First-principles data

PET-MAD-S 1.6 (machine-learned potential) predicts that TlHF2 (space group R-3m) has a cell volume V (hexagonal axes) of 232.2 Å³, a number of formula units Z of 3 and a volume per atom of 19.35 Å³.

DFT (PBEsol) predicts that Cs2SrClI3 (space group Immm) has a cell volume V (14 atoms) of 680.8 Å³.

rev-vdW-DF2 predicts that CsRb2Au3Bi2 (space group R-3m) has a cell volume V (hexagonal axes, 24 atoms) of 827.0 Å³.

rev-vdW-DF2 gives magnesium zinc tungsten arsenide (MgZn2WAs4) (space group I-42m) a cell volume V (Z = 2) of 392.7 Å³.

MACE-MPA-0 (machine-learned potential) predicts that lanthanum yttrium oxide (La5YO9) (space group R3) has a cell volume V (hexagonal axes) of 724.1 Å³, a number of formula units Z of 3 and a volume per atom of 16.09 Å³.

r2SCANh gives copper tantalum oxide (CuTa3O8) (space group C2/c) a cell volume V of 558.7 Å³ and a number of atoms in the cell of 48.

SG4 gives Ta2WCN2 (space group Cm) a cell volume V of 126.7 Å³ and a number of formula units Z of 2.

rigid-ion Morse (force field) predicts that strontium oxide (space group P63/mmc) has a cell volume V of 68.66 Å³, a number of atoms in the cell of 4 and a volume per atom of 17.17 Å³.